First-principles data

Formula & Space group & Case & Functional & Result \\
\hline
BaGaBO3F2 & No. 176 & - & HSE & calculated smallest direct gap 7.594 eV \\
ordered SnSe0.5S0.5 & No. 11 & for T = 300 K & r²SCAN+rVV10 & frequency below which heat is carried (50%) 42 cm-1; frequency below which heat is carried (90%) 142 cm-1 \\
SbAs7O12 & P1 & - & TASK & electron effective mass 1.22 m_e \\
Ba2ZrO2Se2 & I4/mmm & - & r²SCAN & formation energy -2.8 eV/atom \\
Ba2Mn2F11 & P32 & - & r²SCAN+U shifted to the HSE06 gap & onset of direct absorption at 1 per μm 2.84 eV; calculated onset above band gap 0.00 eV; direct absorption at 589 nm 0.00 per μm; efficiency of an ideal solar cell 0.5 μm thick by direct absorption 5.7 % \\
4H-Cu & No. 194 & - & r²SCAN & colour CIELAB (L*) 87; colour CIELAB (a*) -1; colour CIELAB (b*) 6; colour CIELAB (C*) 6 \\
Ta2Nb5 intermetallic & No. 12 & - & r²SCAN & nearest neighbours (Nb–Nb) 2.79 Å; nearest neighbours (Ta–Nb) 2.85 Å \\
GaAs(110)/monoclinic Al2O3(100) interface, coincidence cell 2 & - & - & r²SCAN+rVV10 & work of separation 0.294 J/m²; shortest distance across 3.11 Å; interface dipole -0.352 eV \\